compound & space group & method & result & measured \\
\hline
CsCeSn$_2$Cl$_8$ & P-1, no. 2 & r2SCAN+U & electron effective mass m$_n$* (density of states) 18 m0; effective density of states at the conduction band edge at 300 K 1.9e+21 per cm³; separation between the lowest conduction band and the next one of the same spin 0.01 eV; separation between E$_c$↑ and E$_c$↓ 0.78 eV; hole density-of-states effective mass 20 m0; N$_v$ at 300 K 2.3e+21 per cm³ & - \\
CeSe2I2 & C2/m & r2SCAN+rVV10 & electron effective mass m$_n$* (density of states) 27 m0; effective density of states at the conduction band edge at 300 K 3.4e+21 per cm³; CB1–CB2 separation 0.07 eV; hole effective mass 5.4 m0; effective mass of holes within the layers 6.2 m0; hole density-of-states effective mass 7.3 m0 & - \\
Ag$_5$GaBr$_8$ & I-4m2, no. 119 & r2SCAN+rVV10 & electron effective mass m$_n$* (density of states) 0.41 m0; effective density of states at the conduction band edge at 300 K 6.6e+18 per cm³; CB1–CB2 separation 0.60 eV; hole effective mass 2.0 m0; hole density-of-states effective mass 5.9 m0; N$_v$ at 300 K 3.6e+20 per cm³ & - \\
Ag$_2$SeBr$_8$ & P-1, no. 2 & r2SCAN+rVV10 & electron effective mass m$_n$* (density of states) 1.2 m0; effective density of states at the conduction band edge at 300 K 3.3e+19 per cm³; CB1–CB2 separation 0.59 eV; hole effective mass 1.7 m0; hole density-of-states effective mass 2.0 m0; N$_v$ at 300 K 7.2e+19 per cm³ & - \\
PbSc$_2$Se$_4$ & Pnma, no. 62 & r2SCAN+rVV10 & electron effective mass m$_n$* (density of states) 1.2 m0; effective density of states at the conduction band edge at 300 K 3.1e+19 per cm³; CB1–CB2 separation 0.00 eV; hole effective mass 0.99 m0; hole density-of-states effective mass 1.1 m0; N$_v$ at 300 K 3e+19 per cm³ & - \\
Dy$_2$CdGe$_4$O$_{12}$ & P-1, no. 2 & r2SCAN & electron effective mass m$_n$* (density of states) 0.40 m0; effective density of states at the conduction band edge at 300 K 6.4e+18 per cm³; CB1–CB2 separation 2.47 eV; hole effective mass 3.3 m0; hole density-of-states effective mass 5.7 m0; N$_v$ at 300 K 3.4e+20 per cm³ & - \\
Cs$_3$Rb$_2$CuSb$_2$ & R-3m, no. 166 & r2SCAN+rVV10 & electron effective mass m$_n$* (density of states) 0.24 m0; effective density of states at the conduction band edge at 300 K 2.9e+18 per cm³; CB1–CB2 separation 0.70 eV; hole effective mass 0.97 m0; hole density-of-states effective mass 2.1 m0; N$_v$ at 300 K 7.6e+19 per cm³ & - \\
Ca$_2$FeNbO$_6$ & P2$_1$/c, no. 14 & r2SCAN+U & electron effective mass m$_n$* (density of states) 3.9 m0; effective density of states at the conduction band edge at 300 K 1.9e+20 per cm³; separation between the lowest conduction band and the next one of the same spin 0.00 eV; hole effective mass 3.0 m0; hole density-of-states effective mass 3.8 m0; N$_v$ at 300 K 1.9e+20 per cm³ & - \\
ZnSe & P42/mnm & r2SCAN & electron effective mass m$_n$* (density of states) 0.14 m0; effective density of states at the conduction band edge at 300 K 1.3e+18 per cm³; CB1–CB2 separation 1.19 eV; hole effective mass 1.1 m0; hole density-of-states effective mass 2.0 m0; N$_v$ at 300 K 7e+19 per cm³ & ZnSe (zincblende, F-43m): hole mass = 0.6 m_e (300 K) \\
Hg$_2$Br$_3$F & C2/m, no. 12 & r2SCAN+rVV10 & electron effective mass m$_n$* (density of states) 0.42 m0; effective density of states at the conduction band edge at 300 K 6.8e+18 per cm³; CB1–CB2 separation 0.72 eV; hole effective mass 2.6 m0; hole density-of-states effective mass 4.2 m0; N$_v$ at 300 K 2.2e+20 per cm³ & - \\
CaBr$_2$·2H$_2$O & C2/m, no. 12 & r2SCAN+rVV10 & electron effective mass m$_n$* (density of states) 0.40 m0; effective density of states at the conduction band edge at 300 K 6.2e+18 per cm³; CB1–CB2 separation 0.50 eV; hole effective mass 1.4 m0; hole density-of-states effective mass 4.8 m0; N$_v$ at 300 K 2.7e+20 per cm³ & - \\
LaCuPBr & R-3m & r2SCAN+rVV10 & electron effective mass m$_n$* (density of states) 1.9 m0; effective density of states at the conduction band edge at 300 K 6.4e+19 per cm³; CB1–CB2 separation 0.66 eV; hole effective mass 4.0 m0; hole density-of-states effective mass 5.9 m0; N$_v$ at 300 K 3.6e+20 per cm³ & - \\
Na$_5$VCl$_8$ & Cmmm, no. 65 & r2SCAN+U+rVV10 & electron effective mass m$_n$* (density of states) 8.3 m0; effective density of states at the conduction band edge at 300 K 6e+20 per cm³; separation between the lowest conduction band and the next one of the same spin 1.08 eV; separation between E$_c$↑ and E$_c$↓ 1.20 eV; hole effective mass 7.6 m0; hole density-of-states effective mass 5.5 m0 & - \\
C$_{12}$H$_4$Cl$_8$CrN$_2$ & C2/c, no. 15 & r2SCAN+rVV10 & electron effective mass m$_n$* (density of states) 5.4 m0; effective density of states at the conduction band edge at 300 K 3.2e+20 per cm³; CB1–CB2 separation 0.00 eV; hole effective mass 6.6 m0; hole density-of-states effective mass 6.3 m0; N$_v$ at 300 K 4e+20 per cm³ & - \\
RbEr(SeO$_3$)Cl$_2$ & P2$_1$/c, no. 14 & r2SCAN & electron effective mass m$_n$* (density of states) 7.6 m0; effective density of states at the conduction band edge at 300 K 5.3e+20 per cm³; CB1–CB2 separation 0.00 eV; hole effective mass 14 m0; hole density-of-states effective mass 15 m0; N$_v$ at 300 K 1.5e+21 per cm³ & - \\
Pa3SiN6 & Cmc21 & r2SCAN & electron effective mass m$_n$* (density of states) 5.7 m0; effective density of states at the conduction band edge at 300 K 3.4e+20 per cm³; separation between the lowest conduction band and the next one of the same spin 0.00 eV; separation between E$_c$↑ and E$_c$↓ 0.10 eV; hole effective mass 5.3 m0; hole density-of-states effective mass 4.8 m0 & - \\